Computed values

YPdAu (space group I4mm) was studied in r2SCAN, where its ε_2 at 3 eV excluding the intraband (Drude) term equals 11 and its ε_2 at 5 eV excluding the intraband (Drude) term equals 13.
Ba2PdPtIn4 (space group Amm2) was studied in r2SCAN, where its ε_2 at 3 eV excluding the intraband (Drude) term equals 10 and its ε_2 at 5 eV excluding the intraband (Drude) term equals 4.4.
Within r2SCAN, monoclinic AgCa2Pt2 (space group C2/c) is found to have an ε_2 at 3 eV excluding the intraband (Drude) term of 9.9 and an ε_2 at 5 eV excluding the intraband (Drude) term of 6.7.
Within r2SCAN, tetragonal GeRu2SiY (space group I4mm) is found to have an ε_2 at 3 eV excluding the intraband (Drude) term of 10 and an ε_2 at 5 eV excluding the intraband (Drude) term of 8.8.
hexagonal AgSiSr (space group P-6m2) was studied in r2SCAN, where its ε_2 at 0.5 eV excluding the intraband (Drude) term equals 2.1, its ε_2 at 0.75 eV excluding the intraband (Drude) term equals 4.1, its ε_2 at 1 eV excluding the intraband (Drude) term equals 17, its ε_2 at 1.25 eV excluding the intraband (Drude) term equals 15, its ε_2 at 1.5 eV excluding the intraband (Drude) term equals 15 and its ε_2 at 2 eV excluding the intraband (Drude) term equals 13.
Within r2SCAN, monoclinic NiPdY2 (space group P2_1/m) is found to have an ε_2 at 3 eV excluding the intraband (Drude) term of 11 and an ε_2 at 5 eV excluding the intraband (Drude) term of 6.5.
tetragonal Bi3InTe4 (space group I4/mmm) was studied in r2SCAN+rVV10, where its ε_2 at 0.5 eV excluding the intraband (Drude) term equals 62, its ε_2 at 0.75 eV excluding the intraband (Drude) term equals 63, its ε_2 at 1 eV excluding the intraband (Drude) term equals 64, its ε_2 at 1.25 eV excluding the intraband (Drude) term equals 33, its ε_2 at 1.5 eV excluding the intraband (Drude) term equals 19 and its ε_2 at 2 eV excluding the intraband (Drude) term equals 19.
orthorhombic AlGeLa3 (space group Fmmm) was studied in r2SCAN, where its ε_2 at 3 eV excluding the intraband (Drude) term equals 14 and its ε_2 at 5 eV excluding the intraband (Drude) term equals 7.5.
Within r2SCAN, orthorhombic Al3Ba2Ge (space group Pmm2) is found to have an ε_2 at 3 eV excluding the intraband (Drude) term of 14 and an ε_2 at 5 eV excluding the intraband (Drude) term of 7.4.
tetragonal AlPtTa2 (space group P4mm) was studied in r2SCAN, where its ε_2 at 0.5 eV excluding the intraband (Drude) term equals 56, its ε_2 at 0.75 eV excluding the intraband (Drude) term equals 50, its ε_2 at 1 eV excluding the intraband (Drude) term equals 42, its ε_2 at 1.25 eV excluding the intraband (Drude) term equals 32, its ε_2 at 1.5 eV excluding the intraband (Drude) term equals 30 and its ε_2 at 2 eV excluding the intraband (Drude) term equals 32.
monoclinic I5SiY4 (space group C2/m) was studied in r2SCAN+rVV10, where its ε_2 at 3 eV excluding the intraband (Drude) term equals 2.7 and its ε_2 at 5 eV excluding the intraband (Drude) term equals 3.9.
Within r2SCAN, tetragonal IrPdSc2 (space group P4/mmm) is found to have an ε_2 at 3 eV excluding the intraband (Drude) term of 6.4 and an ε_2 at 5 eV excluding the intraband (Drude) term of 14.
orthorhombic AuPtY2 (space group Pmc2_1) was studied in r2SCAN, where its ε_2 at 3 eV excluding the intraband (Drude) term equals 11 and its ε_2 at 5 eV excluding the intraband (Drude) term equals 7.2.
Within r2SCAN, tetragonal Ga2SbY5 (space group I4/mcm) is found to have an ε_2 at 3 eV excluding the intraband (Drude) term of 9.7 and an ε_2 at 5 eV excluding the intraband (Drude) term of 7.7.
orthorhombic Ba2Ga4Pt5 (space group Fmmm) was studied in r2SCAN, where its ε_2 at 3 eV excluding the intraband (Drude) term equals 6.9 and its ε_2 at 5 eV excluding the intraband (Drude) term equals 6.6.
tetragonal Au2HfPt5 (space group I4/mmm) was studied in r2SCAN, where its ε_2 at 0.5 eV excluding the intraband (Drude) term equals 97, its ε_2 at 0.75 eV excluding the intraband (Drude) term equals 66, its ε_2 at 1 eV excluding the intraband (Drude) term equals 49, its ε_2 at 1.25 eV excluding the intraband (Drude) term equals 47, its ε_2 at 1.5 eV excluding the intraband (Drude) term equals 35 and its ε_2 at 2 eV excluding the intraband (Drude) term equals 31.
Within r2SCAN, tetragonal Al3PdRu2 (space group P4/mmm) is found to have an ε_2 at 0.5 eV excluding the intraband (Drude) term of 41, an ε_2 at 0.75 eV excluding the intraband (Drude) term of 40, an ε_2 at 1 eV excluding the intraband (Drude) term of 23, an ε_2 at 1.25 eV excluding the intraband (Drude) term of 12, an ε_2 at 1.5 eV excluding the intraband (Drude) term of 8.2 and an ε_2 at 2 eV excluding the intraband (Drude) term of 9.1.
orthorhombic CoMgSi2 (space group Cmcm) was studied in r2SCAN, where its ε_2 at 0.5 eV excluding the intraband (Drude) term equals 20, its ε_2 at 0.75 eV excluding the intraband (Drude) term equals 12, its ε_2 at 1 eV excluding the intraband (Drude) term equals 13, its ε_2 at 1.25 eV excluding the intraband (Drude) term equals 10, its ε_2 at 1.5 eV excluding the intraband (Drude) term equals 11 and its ε_2 at 2 eV excluding the intraband (Drude) term equals 18.
tetragonal Ir6MnNi (space group P4/mmm) was studied in r2SCAN, where its ε_2 at 0.5 eV excluding the intraband (Drude) term equals 157, its ε_2 at 0.75 eV excluding the intraband (Drude) term equals 100, its ε_2 at 1 eV excluding the intraband (Drude) term equals 65, its ε_2 at 1.25 eV excluding the intraband (Drude) term equals 58, its ε_2 at 1.5 eV excluding the intraband (Drude) term equals 47 and its ε_2 at 2 eV excluding the intraband (Drude) term equals 42.
Within r2SCAN, tetragonal Ga2V2Zr (space group I4/mmm) is found to have an ε_2 at 0.5 eV excluding the intraband (Drude) term of 46, an ε_2 at 0.75 eV excluding the intraband (Drude) term of 27, an ε_2 at 1 eV excluding the intraband (Drude) term of 25, an ε_2 at 1.25 eV excluding the intraband (Drude) term of 22, an ε_2 at 1.5 eV excluding the intraband (Drude) term of 25 and an ε_2 at 2 eV excluding the intraband (Drude) term of 25.
orthorhombic Ag3Ni2Y2 (space group Cmmm) was studied in r2SCAN, where its ε_2 at 3 eV excluding the intraband (Drude) term equals 12 and its ε_2 at 5 eV excluding the intraband (Drude) term equals 4.7.
Within r2SCAN, PrAuSn (space group P63mc) is found to have an ε_2 at 3 eV excluding the intraband (Drude) term of 13 and an ε_2 at 5 eV excluding the intraband (Drude) term of 7.9.
Y2Pt3InAl4 (space group P-4m2) was studied in r2SCAN, where its ε_2 at 0.5 eV excluding the intraband (Drude) term equals 76, its ε_2 at 0.75 eV excluding the intraband (Drude) term equals 41, its ε_2 at 1 eV excluding the intraband (Drude) term equals 27, its ε_2 at 1.25 eV excluding the intraband (Drude) term equals 19, its ε_2 at 1.5 eV excluding the intraband (Drude) term equals 19 and its ε_2 at 2 eV excluding the intraband (Drude) term equals 11.
Within r2SCAN, Cr3Si-type triniobium aluminide is found to have an ε_2 at 0.5 eV excluding the intraband (Drude) term of 97, an ε_2 at 0.75 eV excluding the intraband (Drude) term of 51, an ε_2 at 1 eV excluding the intraband (Drude) term of 31, an ε_2 at 1.25 eV excluding the intraband (Drude) term of 34, an ε_2 at 1.5 eV excluding the intraband (Drude) term of 29 and an ε_2 at 2 eV excluding the intraband (Drude) term of 28.